DFT results

Na₂ZnGe₂Se₆ (space group I4/mcm) by LDA => cell volume 1052 Å³, number of formula units Z 4, volume per atom 23.91 Å³
K₂TiF₆ (space group P3̄m1) by r2SCAN+rVV10 => volume of the conventional unit cell (9 atoms) 125.6 Å³
Pb₂NH (space group R3̄m) by vdW-DF2 => volume of the conventional unit cell (hexagonal axes) 246.6 Å³, number of formula units Z 3
KYbPo₂ (space group P3̄m1) by r2SCAN+rVV10 => unit cell volume (Z = 1) 149.0 Å³
Ta₃B₂ (space group P4/mbm) by GGA-PBEsol => cell volume V (Z = 2) 123.8 Å³
Ru4GeSi3 (space group R3) by GGA-PBE => cell volume (hexagonal axes) 329.8 Å³, number of formula units Z 3
Y2Pt6P (space group R-3m) by MACE-MPA-0 (machine-learned potential) => volume of the unit cell (hexagonal axes, 27 atoms) 479.9 Å³
SrCaHf2O6 (space group P4/mmm) by GGA-PBE => unit cell volume 139.9 Å³, number of formula units Z 1, volume per atom 13.99 Å³